With r2SCAN with HSE06 band edges, we obtain for the V_{B} defect in YAB (YAl₃B₄O₁₂) (site 9e at 0.56 0 0.5) (remark: further charges may be stable) a ZPL for capture of a valence-band hole (initial charge state -3) of 3.75 eV, a relaxation energy E_rel (hole capture, initial charge -3) of 1.24 eV, a mean phonon energy ħω for hole capture at q = -3 of 67 meV, a lower bound on the HR factor for hole capture at charge -3 of 18.4, a classical hole capture barrier (q = -3) of 1.27 eV and a PL peak position for radiative hole capture by the -3 charge state of 2.51 eV.